Computed values

Q: What does r2SCAN+rVV10, harmonic give for RhPdAs (P4/nmm)?
A: The r2SCAN ratio of the top to the bottom of the first phonon gap (1 if gapless) is 1, the r2SCAN ZPE is 29.0 meV/atom and the vib. entropy (298 K, r2SCAN) is 110.7 J/(mol K).

Task: estimate the GGA-PBEsol result for trigonal AgAl (P-3m1).
Answer: lowest optical-branch frequency at the BZ center (negative for an imaginary mode) 55.06 cm⁻¹, average linear CTE at 300 K 19.06 ppm/K, basal-plane linear expansion coefficient α_⊥ at 300 K 16.33 ppm/K, linear thermal expansion coefficient parallel to the c axis at 300 K 24.54 ppm/K, Gruneisen gamma at 300 K 2.393 and C_p at 300 K 49.50 J/(mol K)

Q: What does a learned potential, harmonic, on a structure that the potential relaxed and DFT didn't give for monoclinic Sr2Sb2O2S3 (C2)?
A: The upper-to-lower edge frequency ratio of the lowest phonon band gap (machine-learning potential, 1 if no gap) is 1.02, the E_ZP (ML potential) is 39.7 meV/atom and the vibrational entropy at 298 K by a learned potential is 282.6 J/(mol K).

Q: What does PBEsol, harmonic give for tetragonal KAgF2 (I4_1/amd)?
A: The upper bound over lower bound of the lowest phononic bandgap from DFT-PBEsol (taken as 1 without a gap) is 1, the PBEsol zero-point energy is 27.6 meV/atom, the phonon entropy at 298 K calculated with the PBEsol functional is 153.6 J/(mol K) and the PBEsol harmonic phonon heat capacity C_V at 298 K is 94.4 J/(mol K).

Task: estimate the a learned potential, harmonic, on a structure that the potential relaxed and DFT didn't result for RbInSe2 (I4/mcm).
Answer: upper-to-lower edge frequency ratio of the lowest phonon band gap (machine-learning potential, 1 if no gap) 1.23, E_ZP (ML potential) 22.1 meV/atom and vibrational entropy at 298 K by a learned potential 171.6 J/(mol K)

Task: estimate the GGA-PBEsol result for tetragonal Ti2RuCu (P4/mmm).
Answer: lowest optical-branch frequency at the BZ center (negative for an imaginary mode) 146.9 cm⁻¹, average linear CTE at 300 K 9.751 ppm/K, Gruneisen gamma at 300 K 1.867, C_p at 300 K 96.84 J/(mol K) and entropy at 298.15 K 126.76 J/(mol K)

Q: What does GGA-PBEsol give for Al2PN (R3m)?
A: The lowest optical-branch frequency at the BZ center (negative for an imaginary mode) is 72.80 cm⁻¹, the average linear CTE at 300 K is 4.322 ppm/K, the basal-plane linear expansion coefficient α_⊥ at 300 K is 5.936 ppm/K, the linear thermal expansion coefficient parallel to the c axis at 300 K is 1.095 ppm/K, the Gruneisen gamma at 300 K is 0.685 and the C_p at 300 K is 75.92 J/(mol K).

Q: What does PBEsol, quasi-harmonic to first order, at constant pressure, with the electrons' part, if any give for BaAu2Si2 (I4/mmm)?
A: The isobaric heat capacity C_p at 300 K (PBEsol) is 124.0 J/(mol K).